Calculated properties

Compound; Symmetry; System; Method; Remark; Result
K4U3MoO12; I4/mmm; -; r2SCAN+U shifted to the HSE06 gap; -; "theoretical absorption edge offset above Eg 0.40 eV; E_onset (direct absorption, α = 10/μm) 2.38 eV; coefficient of direct absorption for 589 nm light 0.44 per μm; ideal solar cell efficiency η (thickness L = 0.5 μm, direct absorption) 16.6 %"
Zn2Sc3InO8; R-3m; -; WC; -; electron effective mass 0.34 m0
LaCu4Al2; I4/mmm; -; DFT-r2SCAN; -; "EFG Vzz (La) -6.42 ×10²¹ V/m²; asymmetry parameter of the electric field gradient at La 0.00; magnitude of CQ(La) 32.0 MHz; highest ν_NQR(La) 6.85 MHz; EFG Vzz (Cu) 1.10 ×10²¹ V/m²; asymmetry parameter of the electric field gradient at Cu 0.44"
Mn3Co4Ga; I4/mmm; -; DFT-r2SCAN; -; "unscreened plasma frequency 2.87 eV; Fermi-surface rms average of vF 2.50 ×10⁵ m/s; ρλ 16.9 ×10⁻¹⁶ Ω m²; lowest free-carrier plasma energy 2.57 eV; largest intraband plasma frequency 3.00 eV; resistivity × MFP along the best axis 15.1 ×10⁻¹⁶ Ω m²"
YAG (Y3Al5O12); Ia-3d; W on Y's site; DFT-HSE06; -; "(-/0) CTL above the VBM 5.87 eV; (-/0) CTL below the CBM 0.43 eV"
CdHgS2; P-4m2; under an applied pressure of 8 GPa; DFT (LDA); -; mean atomic volume 22.2 Å^3/atom
Mg9AgIn2; P4/mmm; -; r2SCAN+rVV10; -; near-Fermi-level density of states (DOS, window half-width ≈ 0.4 eV) 0.383 states/eV per atom
Ba2AgBi2; C2/m; -; r2SCAN+rVV10; -; formation energy per atom -0.85 eV/atom
TiCoNiAl; Pmmm; -; DFT-PBEsol; -; "near-Fermi-level density of states (DOS, window half-width ≈ 0.2 eV) 0.795 states/eV per atom; mean Fermi velocity ⟨vF⟩ 3.285 10⁵ m/s; polycrystalline shear modulus in the Voigt-Reuss-Hill approximation 73.72 GPa; VRH-averaged elastic modulus E 195.3 GPa; directionally averaged bare plasma frequency 4.679 eV; product of resistivity and electron mean free path, averaged over directions 8.646 10⁻¹⁶ Ω m²"
C6H6Br2Cl2CuN4; P21/c; -; r2SCAN+rVV10; -; "EFG Vzz (Cu) -12.7 ×10²¹ V/m²; asymmetry parameter of the electric field gradient at Cu 0.12; magnitude of CQ(Cu) 67.4 MHz; highest ν_NQR(Cu) 33.8 MHz; EFG Vzz (Br) 79.8 ×10²¹ V/m²; asymmetry parameter of the electric field gradient at Br 0.04"
P63/mmc K3Sb(0001) on P63/mmc K3Bi(0001); -; -; r2SCAN+rVV10; -; "separation work 0.506 J/m^2; shortest film–substrate distance 3.56 Å; interfacial dipole -0.0306 eV"
B2 CoAl; Pm-3m; (100) surface, ending in half a plane of Al over Co; DFT-r2SCAN; -; Al surface-atom displacement along the outward normal, referenced to the slab center -0.11 Å
CsSeO2F; P21/m; -; r2SCAN+rVV10; -; formation energy per atom -1.70 eV/atom
a-BLaO3/4H-SiC gate stack; -; -; r2SCAN with hybrid band edges; a learned potential made the glass; valence band offset Ev(4H-SiC) − Ev(BLaO3) 2.16 eV
ScTi2NbO7; Cmcm; constrained to the Lu2ScNbO7 lattice; DFT-r2SCAN; -; "near-Fermi-level density of states (DOS, window half-width ≈ 0.4 eV) 0.237 states/eV per atom; degree of spin polarisation around EF 76.37 %; highest spin magnetic moment among all atomic sites 0.824 μ_B"
cubic CsPbCl3; Pm-3m; electrons; r2SCAN with spin–orbit coupling; -; largest ratio of power factor to scattering time at 900 K with a thermopower of at least 100 μV/K in magnitude 9.5 ×10¹⁰ W/(m K² s)
CaZnO2; Pmmn; biaxially strained by +2.4% in the (001) plane; rigid-ion Morse (force field); -; mean atomic volume 11.8 Å^3/atom
Mg(0001) grown on PaAs(100); -; -; r2SCAN+rVV10; -; "separation work 1.22 J/m^2; shortest film–substrate distance 2.69 Å; interfacial contact potential 0.572 eV"
Si3P4; I-42m; -; DFT-HSE06; -; theoretical direct band gap 1.29 eV
AuAsO4; C2/c; F dopant on an O site, crystallographic site 8f, atomic coordinates (0.02, 0.23, 0.07); r2SCAN with HSE06 band edges; -; "no-phonon line energy for hole trapping by the defect in charge state 0 1.92 eV; reorganisation energy λ for hole capture by a centre of charge 0 0.93 eV; ⟨ħω⟩ (h⁺ capture, initial q = 0) 52 meV; lower limit on the Huang–Rhys factor for hole capture by a center of charge 0 17.9; crossing-point barrier for nonradiative multiphonon hole capture by the center in charge state 0 0.26 eV; free-to-bound emission peak (radiative hole capture, initial q = 0) 0.99 eV"
Ca2Zn2Ge; C2/m; -; DFT-r2SCAN; -; "absorption cross section per unit volume of a small sphere in water from 400 to 700 nm 17 μm²/μm³; absorption cross section per unit volume of a small sphere in water from 700 to 1350 nm 5.8 μm²/μm³"
Sb2Te3; P-3c1; -; r2SCAN+rVV10; -; "sliding energy barrier 1.00 meV/Å^2; sliding barrier ΔE_slide (larger value if there are two inequivalent gaps) 1.00 meV/Å^2"
ScNi2In; Fm-3m; -; DFT-r2SCAN; -; lowest zone-centre optic mode frequency (negative when imaginary) 122.7 cm⁻¹
TiTa6W2; C2/m; -; DFT-r2SCAN; -; "EFG Vzz (Ti) -1.88 ×10²¹ V/m²; asymmetry parameter of the electric field gradient at Ti 0.49; magnitude of CQ(Ti) 11.3 MHz; highest ν_NQR(Ti) 2.35 MHz; EFG Vzz (W) 5.22 ×10²¹ V/m²; asymmetry parameter of the electric field gradient at W 0.88"
FeSe; P63/mmc; -; TM; not the ground state; magnetization M 1.41 μB/atom
CaMg2CuAu4; R-3m; -; DFT-r2SCAN; -; ρλ along the worst axis 28.1 ×10⁻¹⁶ Ω m²
BaCaAu3; Cmcm; -; DFT-r2SCAN; -; "hyperbolic bandwidth 0.00 eV; average interband ε₂ between 800 and 2500 nm 23"
theta-Al2O3; C2/m; complex of a Hf dopant on an Al site and a Hf dopant on an Al site; PBE0; "the host may rearrange around Hf_Al–Hf_Al(-1); the host may rearrange around Hf_Al–Hf_Al(-2)"; (2-/-) CTL above the VBM 6.40 eV
FeCo5Pt12; Cmmm; -; DFT-r2SCAN; -; "EFG Vzz (Fe) -1.11 ×10²¹ V/m²; asymmetry parameter of the electric field gradient at Fe 0.06"
Hf3Ag; Pm-3n; -; DFT-r2SCAN; -; "real part of the relative permittivity at 633 nm -13; Im(ε) at 633 nm 27"
BaSn2O3; C2/c; interstitial H atom, in the growth limit that most favours this defect; r2SCAN with HSE06 band edges; -; "formation energy at the VBM for charge state 0 1.78 eV; formation energy at the VBM for charge state -1 2.62 eV"
6H-ZnS; -; Cu dopant on a Zn site, 2b site (1/3, 2/3, 0.83); DFT-HSE06; -; "zero-phonon line energy E_ZPL for capture of an electron by the defect with charge 0 2.35 eV; relaxation energy E_rel (electron capture, initial charge 0) 0.28 eV; average phonon energy ⟨ħω⟩ for electron trapping at a defect of charge 0 35 meV; Huang–Rhys factor S (lower bound, electron capture, q = 0) 7.9; classical barrier for nonradiative electron capture in the 0 charge state 3.90 eV; photoluminescence peak energy for radiative recombination of a conduction-band electron with the defect in charge state 0 2.07 eV"